1. BaPtGa in P-6m2: MGGAC density of states within about 0.2 eV of the Fermi level 0.776 states/eV per atom, mean Fermi velocity 4.325 10⁵ m/s
2. WRuAl in I4mm: WC density of states within about 0.2 eV of the Fermi level 0.471 states/eV per atom, mean Fermi velocity 4.666 10⁵ m/s, Drude plasma energy (mean over directions) 4.657 eV, Drude plasma energy (in the basal plane) 4.556 eV, Drude plasma energy (along c) 4.851 eV, resistivity times mean free path, ρλ (mean over directions) 12.06 10⁻¹⁶ Ω m²
3. CdCuSi in F-43m: DFT (PBEsol) density of states within about 0.2 eV of the Fermi level 0.327 states/eV per atom, mean Fermi velocity 10.32 10⁵ m/s, shear modulus (Hill average) 25.14 GPa, Young's modulus (Hill average) 69.03 GPa, elastic constant C11 121.5 GPa, elastic constant C12 75.13 GPa
4. Pt3Ag2, thin film exposing the (0001) face, ~12 Å thick: PBEsol+SOC density of states within about 0.2 eV of the Fermi level 0.639 states/eV per atom